CsNa3Ga4Sb16 (Pm), temperature: 300 | Boltzmann equation in PET-MAD, on a structure that the potential relaxed and DFT didn't | share of the lattice thermal conductivity that is tunnelling between modes at 300 K by the Boltzmann equation in a learned potential: 26.27 % | share of the heat-carrying phonons' scattering that is by four-phonon collisions at 300 K by the Boltzmann equation in a learned potential: 21.6 % | free path beyond which half of the heat is carried at 300 K by the Boltzmann equation in a learned potential: 6.0 nm | lattice thermal conductivity along a at 300 K by the Boltzmann equation in a learned potential: 0.28 W/(m K) | lattice thermal conductivity along b at 300 K by the Boltzmann equation in a learned potential: 0.85 W/(m K) | lattice thermal conductivity along c at 300 K by the Boltzmann equation in a learned potential: 0.28 W/(m K)
LiBaBi (Pnma), temperature: 300 | Boltzmann equation in PET-MAD, on a structure that the potential relaxed and DFT didn't | share of the lattice thermal conductivity that is tunnelling between modes at 300 K by the Boltzmann equation in a learned potential: 3.00 % | share of the heat-carrying phonons' scattering that is by four-phonon collisions at 300 K by the Boltzmann equation in a learned potential: 21.2 % | free path beyond which half of the heat is carried at 300 K by the Boltzmann equation in a learned potential: 22.6 nm | lattice thermal conductivity along a at 300 K by the Boltzmann equation in a learned potential: 2.23 W/(m K) | lattice thermal conductivity along b at 300 K by the Boltzmann equation in a learned potential: 2.51 W/(m K) | lattice thermal conductivity along c at 300 K by the Boltzmann equation in a learned potential: 1.56 W/(m K)
CsCuSiTe3 (P213), temperature: 300 | Boltzmann equation in PET-MAD, on a structure that the potential relaxed and DFT didn't | share of the lattice thermal conductivity that is tunnelling between modes at 300 K by the Boltzmann equation in a learned potential: 45.69 % | share of the heat-carrying phonons' scattering that is by four-phonon collisions at 300 K by the Boltzmann equation in a learned potential: 4.9 % | free path beyond which half of the heat is carried at 300 K by the Boltzmann equation in a learned potential: 20.6 nm | lattice thermal conductivity along a at 300 K by the Boltzmann equation in a learned potential: 0.26 W/(m K) | lattice thermal conductivity along b at 300 K by the Boltzmann equation in a learned potential: 0.26 W/(m K) | lattice thermal conductivity along c at 300 K by the Boltzmann equation in a learned potential: 0.26 W/(m K)